* CuHg<sub>2</sub>BS<sub>4</sub> [I-4], p-type carriers: r²SCAN+SOC (remark: The undoped crystal's own electrons and holes change the coefficient by 10 μV/K or more up to 10¹⁹ per cm³ at 600 K and up to 10²⁰ at 900 K, and the second set's often at heavier doping and lower temperature too. Those values, of which some even have their sign reversed, hang on the gap, and on giving electrons and holes the same relaxation time. r2SCAN usually makes a gap too narrow. HSE06 gives these bands a gap of 1.27 eV) Seebeck coefficient at 300 K (doping 1e+18 per cm³) 561 μV/K, Seebeck coefficient at 300 K (doping 1e+19 per cm³) 367 μV/K, Seebeck coefficient at 300 K (doping 1e+20 per cm³) 197 μV/K, Seebeck coefficient at 300 K (doping 1e+21 per cm³) 107 μV/K
* silver(I) triflate [R-3], p-type carriers: HSE06+SOC Seebeck coefficient at 300 K (doping 1e+18 per cm³) 681 μV/K, Seebeck coefficient at 300 K (doping 1e+19 per cm³) 482 μV/K, Seebeck coefficient at 300 K (doping 1e+20 per cm³) 285 μV/K, Seebeck coefficient at 300 K (doping 1e+21 per cm³) 98 μV/K
* Na<sub>2</sub>B<sub>2</sub>O<sub>4</sub>(OH)<sub>4</sub>·6H<sub>2</sub>O [P-1], conduction-band electrons: HSE06+SOC Seebeck coefficient at 300 K (doping 1e+18 per cm³) -591 μV/K, Seebeck coefficient at 300 K (doping 1e+19 per cm³) -394 μV/K, Seebeck coefficient at 300 K (doping 1e+20 per cm³) -204 μV/K, Seebeck coefficient at 300 K (doping 1e+21 per cm³) -62 μV/K
* NaCl-type thulium monobismuthide, conduction-band electrons: r²SCAN+SOC (remark: The undoped crystal's own electrons and holes change the coefficient by 10 μV/K or more up to 10²¹ per cm³ at 300 K, up to 10²¹ at 600 K and up to 10²¹ at 900 K, and the second set's often at heavier doping and lower temperature too. Those values hang on the overlap, and on giving electrons and holes the same relaxation time. r2SCAN can close a real gap. In the DFT code and without spin-orbit coupling, HSE06 gives these bands no gap) Seebeck coefficient at 300 K (doping 1e+18 per cm³) -6 μV/K, Seebeck coefficient at 300 K (doping 1e+19 per cm³) -6 μV/K, Seebeck coefficient at 300 K (doping 1e+20 per cm³) -7 μV/K, Seebeck coefficient at 300 K (doping 1e+21 per cm³) -8 μV/K
* Ga<sub>2</sub>SiTe [I-42d], conduction-band electrons: HSE06+SOC Seebeck coefficient at 300 K (doping 1e+18 per cm³) -533 μV/K, Seebeck coefficient at 300 K (doping 1e+19 per cm³) -340 μV/K, Seebeck coefficient at 300 K (doping 1e+20 per cm³) -168 μV/K, Seebeck coefficient at 300 K (doping 1e+21 per cm³) -52 μV/K
* AgSc(SO<sub>4</sub>)<sub>2</sub> [C2/m], p-type carriers: r²SCAN+SOC (remark: The holes are so heavy that they may hop rather than move in bands, which the calculation assumes) Seebeck coefficient at 300 K (doping 1e+18 per cm³) 754 μV/K, Seebeck coefficient at 300 K (doping 1e+19 per cm³) 555 μV/K, Seebeck coefficient at 300 K (doping 1e+20 per cm³) 357 μV/K, Seebeck coefficient at 300 K (doping 1e+21 per cm³) 158 μV/K
* vlodavetsite (Ca<sub>2</sub>Al(SO<sub>4</sub>)<sub>2</sub>ClF<sub>2</sub>·4H<sub>2</sub>O), conduction-band electrons: r²SCAN+SOC Seebeck coefficient at 300 K (doping 1e+18 per cm³) -408 μV/K, Seebeck coefficient at 300 K (doping 1e+19 per cm³) -216 μV/K, Seebeck coefficient at 300 K (doping 1e+20 per cm³) -70 μV/K
* La2MgPtO6 [P21/c], holes: HSE06+SOC Seebeck coefficient at 300 K (doping 1e+18 per cm³) 599 μV/K, Seebeck coefficient at 300 K (doping 1e+19 per cm³) 402 μV/K, Seebeck coefficient at 300 K (doping 1e+20 per cm³) 213 μV/K, Seebeck coefficient at 300 K (doping 1e+21 per cm³) 73 μV/K
* LiBaAlF<sub>6</sub> [P2<sub>1</sub>/c], p-type carriers: HSE06+SOC (remark: The holes are so heavy that they may hop rather than move in bands, which the calculation assumes) Seebeck coefficient at 300 K (doping 1e+18 per cm³) 844 μV/K, Seebeck coefficient at 300 K (doping 1e+19 per cm³) 646 μV/K, Seebeck coefficient at 300 K (doping 1e+20 per cm³) 447 μV/K, Seebeck coefficient at 300 K (doping 1e+21 per cm³) 249 μV/K
* AgInGeTe<sub>4</sub> [I-4], p-type carriers: r²SCAN+SOC (remark: The undoped crystal's own electrons and holes change the coefficient by 10 μV/K or more up to 10¹⁸ per cm³ at 900 K, and the second set's often at heavier doping and lower temperature too. Those values hang on the gap, and on giving electrons and holes the same relaxation time. r2SCAN usually makes a gap too narrow. HSE06 gives these bands a gap of 1.10 eV) Seebeck coefficient at 300 K (doping 1e+18 per cm³) 431 μV/K, Seebeck coefficient at 300 K (doping 1e+19 per cm³) 250 μV/K, Seebeck coefficient at 300 K (doping 1e+20 per cm³) 107 μV/K, Seebeck coefficient at 300 K (doping 1e+21 per cm³) 38 μV/K
* Ba<sub>3</sub>MgPtO<sub>6</sub> [R-3c], p-type carriers: r²SCAN+SOC (remark: The holes are so heavy that they may hop rather than move in bands, which the calculation assumes) Seebeck coefficient at 300 K (doping 1e+18 per cm³) 736 μV/K, Seebeck coefficient at 300 K (doping 1e+19 per cm³) 538 μV/K, Seebeck coefficient at 300 K (doping 1e+20 per cm³) 339 μV/K, Seebeck coefficient at 300 K (doping 1e+21 per cm³) 135 μV/K
* AgMgGaTe<sub>3</sub> [Cm], p-type carriers: HSE06+SOC Seebeck coefficient at 300 K (doping 1e+18 per cm³) 475 μV/K, Seebeck coefficient at 300 K (doping 1e+19 per cm³) 286 μV/K, Seebeck coefficient at 300 K (doping 1e+20 per cm³) 132 μV/K, Seebeck coefficient at 300 K (doping 1e+21 per cm³) 23 μV/K
* Ca<sub>3</sub>BiP [Pnma], p-type carriers: r²SCAN+SOC (remark: The undoped crystal's own electrons and holes change the coefficient by 10 μV/K or more up to 10¹⁸ per cm³ at 900 K, and the second set's often at heavier doping and lower temperature too. Those values hang on the gap, and on giving electrons and holes the same relaxation time. r2SCAN usually makes a gap too narrow) Seebeck coefficient at 300 K (doping 1e+18 per cm³) 397 μV/K, Seebeck coefficient at 300 K (doping 1e+19 per cm³) 216 μV/K, Seebeck coefficient at 300 K (doping 1e+20 per cm³) 103 μV/K, Seebeck coefficient at 300 K (doping 1e+21 per cm³) 31 μV/K
* BaAg<sub>2</sub>SiTe<sub>2</sub>Se<sub>2</sub> [C2], conduction-band electrons: HSE06+SOC Seebeck coefficient at 300 K (doping 1e+18 per cm³) -380 μV/K, Seebeck coefficient at 300 K (doping 1e+19 per cm³) -191 μV/K, Seebeck coefficient at 300 K (doping 1e+20 per cm³) -58 μV/K
* PrPdP [P63/mmc], electrons: r²SCAN+SOC (remark: The undoped crystal's own electrons and holes change the coefficient by 10 μV/K or more up to 10²¹ per cm³ at 300 K, up to 10²¹ at 600 K and up to 10²¹ at 900 K, and the second set's often at heavier doping and lower temperature too. Those values hang on the overlap, and on giving electrons and holes the same relaxation time. r2SCAN can close a real gap. In the DFT code and without spin-orbit coupling, HSE06 gives these bands no gap) Seebeck coefficient at 300 K (doping 1e+18 per cm³) -4 μV/K, Seebeck coefficient at 300 K (doping 1e+19 per cm³) -4 μV/K, Seebeck coefficient at 300 K (doping 1e+20 per cm³) -4 μV/K, Seebeck coefficient at 300 K (doping 1e+21 per cm³) -6 μV/K
* LiCaAlN<sub>2</sub> [P2<sub>1</sub>/c], conduction-band electrons: r²SCAN+SOC Seebeck coefficient at 300 K (doping 1e+18 per cm³) -579 μV/K, Seebeck coefficient at 300 K (doping 1e+19 per cm³) -381 μV/K, Seebeck coefficient at 300 K (doping 1e+20 per cm³) -193 μV/K, Seebeck coefficient at 300 K (doping 1e+21 per cm³) -58 μV/K